## tetragonal Ba1 Mg2 Ni3 (P4/mmm)
DFT-HSE06 results
energy of formation: 0.1 eV/atom

## monoclinic In3 La1 S6 (P21/m)
r2SCAN+rVV10 results
energy of formation: -1.2 eV/atom